Calculated properties

Crystal & Space group & Theory & Remark & Result \\
\hline
In2MoO3 & P-1 & r²SCAN & the magnetic order is undecided & net moment per formula unit 0.20 μB \\
SnZnCu$_2$SeS$_3$ & #8 & r²SCAN & - & total magnetic moment per formula unit 0.00 μB \\
Mg4Ag3Zn & R-3m & r²SCAN & - & net moment 0.00 μB/formula unit \\
RhCo$_2$Se$_4$ & #2 & r²SCAN & - & net moment per formula unit 0.00 μB \\
beryllium hydride & #72 & HSE06+D3 & - & total magnetic moment 0.00 μB/formula unit \\
niobium dioxide & #14 & optB86b-vdW & - & total spin moment 0.00 μB per formula unit \\
La$_2$BiV$_2$O$_{12}$As & #15 & r²SCAN & - & total spin moment 0.00 μB per formula unit \\
Ti2BeB3 & Imm2 & r²SCAN & - & total spin moment 0.00 μB per formula unit \\
Ni$_6$PtPdCo$_6$Fe$_2$ & #121 & PW91 & another spin order may be lower & total magnetic moment per formula unit 19.21 μ_B \\
ZnKSb & #129 & r2SCAN+rVV10 & - & net magnetic moment 0.00 μB per formula unit \\
TiGaAl2 & I4/mmm & r²SCAN & - & magnetic moment 0.00 μB per formula unit \\
sodium lanthanum sulfide & #141 & r2SCAN+rVV10 & - & total magnetic moment per formula unit 0.00 μB \\
MnRbO$_2$ & #2 & r²SCAN & - & magnetic moment per formula unit 0.00 μB \\
TbCoGeH2 & P63/mmc & GGA-PBEsol & 4f moments left out & magnetic moment 0.00 μB/formula unit \\
CrSc$_{22}$GdTe$_{12}$S$_{24}$ & #25 & r2SCAN+rVV10 & the magnetic order is undecided & magnetic moment 4.00 μB per formula unit \\
Ga$_4$Co$_{14}$Fe$_{12}$Rb & #156 & r²SCAN & the magnetic order is undecided & total magnetic moment per formula unit 59.80 μB \\